DFT results

| compound | symmetry | method | remark | result |
|---|---|---|---|---|
| cubic MgO4Ti2 | Fd-3m, #227 | HSE06 | - | unit-cell volume (56 atoms) 601.2 Å³ |
| orthorhombic TiV3 | Cmcm, #63 | MEAM (force field) | doubtful: it relaxed to a cell whose proportions differ from the given one's by over 8% | unit cell volume (16 atoms) 237.7 Å³ |
| monoclinic CdMgTe2 | C2/m, #12 | PBEsol | - | cell volume 424.2 Å³; number of formula units Z 4 |
| TaNbGe | P3m1 | PET-OMAD-S (machine-learned potential) | - | unit cell volume (Z = 1) 53.32 Å³ |
| trigonal AlHfN4W2 | P3m1, #156 | LDA | - | unit cell volume (Z = 1) 94.06 Å³; volume per atom 11.76 Å³ |
| orthorhombic AgCdS4TlZn | Ama2, #40 | PET-OMat-S+D3(BJ) (machine-learned potential) | - | cell volume (Z = 4) 757.3 Å³; volume per atom 23.66 Å³ |
| Gd2Co7-type Ni7Y2 | - | r2SCAN | - | conventional cell volume (hexagonal axes) 745.7 Å³; number of atoms in the cell 54 |
| orthorhombic As4Ni4Zr3 | Immm, #71 | r2SCAN | - | unit cell volume (22 atoms) 333.3 Å³ |
| monoclinic Hf2O5Pd | P21/c, #14 | r2SCAN | - | volume of the unit cell (32 atoms) 371.5 Å³; volume per atom 11.61 Å³ |
| monoclinic Bi5Ir2O12 | C2/m, #12 | r2SCAN | - | unit-cell volume (Z = 2) 549.9 Å³; volume per atom 14.47 Å³ |
| cubic CaNaSb | F-43m, #216 | r2SCAN | - | volume of the unit cell (Z = 4) 398.0 Å³ |
| CsCl-type RuTi | - | PBE | - | conventional cell volume 29.22 Å³; number of atoms in the cell 2; volume per atom 14.61 Å³ |